Simulation summary

crystal  symmetry  case  method  remark  result
Nb5Ir7  Pmm2  -  DFT-r2SCAN  -  free-carrier plasma energy without interband screening 4.92 eV; lowest unscreened intraband plasma energy over electric-field directions 3.09 eV; lowest-energy plasmon 13.37 eV; solar absorptance of an opaque sample 35 %; luminous transmittance of a 10 nm thick film 15 %; width of the hyperbolic region 0.00 eV
C₇H₈BiBr₃Te  P2₁/c  -  r2SCAN+rVV10  -  average atomic basin volume of bismuth from Bader analysis 23.5 Å³; average atomic basin volume of carbon from Bader analysis 11.7 Å³; average atomic basin volume of hydrogen from Bader analysis 6.3 Å³; average atomic basin volume of tellurium from Bader analysis 35.8 Å³; average atomic basin volume of bromine from Bader analysis 39.8 Å³
Ce₆Mg₂₃C  Fm3̄m  -  DFT-r2SCAN  -  DOS(E_F) 0.62 per eV per atom
Y₂Zr₃Ni₄  P2₁/c  -  DFT-r2SCAN  -  DOS(E_F) 0.86 per eV per atom
ordered Mg₀.₂₅Hg₀.₅Zn₀.₂₅Se  I4̄2m  -  DFT-HSE06  -  calculated VBM–CBM gap 1.2 eV
Mg₂CdO₃  P3̄m1  -  DFT-r2SCAN  -  lattice parameter along the a axis 3.078 Å; c 7.711 Å; density ρ 5.486 g/cm³; mean nearest-neighbour (NN) spacing 2.156 Å; shortest Mg–neighbor distance in the first coordination shell 2.114 Å; distance from Mg to its farthest first-shell neighbor 2.143 Å
ScVFe₄  F4̄3m  Ta atom occupying a Sc lattice site (Ta_Sc), 1 of 4 replaced  DFT-r2SCAN  doubtful  substitution energy 0.6 eV
Mn₂PdCuSb₂  R3m  -  DFT-r2SCAN  -  EFG V_zz (Pd) 0.75 ×10²¹ V/m²; η of the EFG at Pd 0.00; magnitude of the Pd quadrupole coupling constant 11.9 MHz; highest pure quadrupole resonance frequency of palladium 3.58 MHz; EFG V_zz (Cu) -0.67 ×10²¹ V/m²; η of the EFG at Cu 0.00
Ti₂Ta₂VB₆  Cmmm  -  DFT-r2SCAN  -  spectral reflectance R(λ) at 450 nm 46 %; spectral reflectance R(λ) at 550 nm 48 %; spectral reflectance R(λ) at 633 nm 52 %; spectral reflectance R(λ) at 650 nm 52 %
PbTi₃O₇  P2₁/m  -  DFT-r2SCAN  -  wavenumber of the most intense Raman band 130 cm⁻¹; integrated intensity of the strongest Raman line as a percentage of the total 11; Raman efficiency dS/dΩ of the most intense line 650 ×10⁻⁹ per cm per sr; Raman scattering efficiency integrated over the whole spectrum 6100 ×10⁻⁹ per cm per sr; orientationally averaged clamped-ion permittivity 5.94
TaNbZn4Tl2  P4/mmm  +0.5% biaxial strain in the (110) plane  WC  -  DOS within ~0.4 eV of E_F 0.318 states/eV per atom
C₁₂H₄I₄Se₂S₄  P1̄  -  rVV10  -  atomic volume 18 A^3/atom
Sr₃Mo₂O₇  Immm  -  r2SCAN+U  -  Δa/a (%) per 1% ΔV/V 0.27; Δb/b (%) per 1% ΔV/V 0.35; per cent change in c-axis length for a unit-cell volume change of 1 per cent 0.38
ScWRu₂  P4/mmm  -  DFT-r2SCAN  -  ΔE_f -0.3 eV per atom
Li₂BaBe₄O₆  P4/ncc  evaluated at temperature T = 600 K  DFT-r2SCAN  -  frequency below which phonons contribute 50% of κ_L in 100 nm grains 86 cm⁻¹; frequency below which phonons contribute 90% of κ_L in 100 nm grains 494 cm⁻¹
Ba₇Ga₁₀  R3̄m  -  DFT-r2SCAN  -  Ga–Ga nearest-neighbor distance 2.66 Å; shortest Ba–Ga bond length 3.46 Å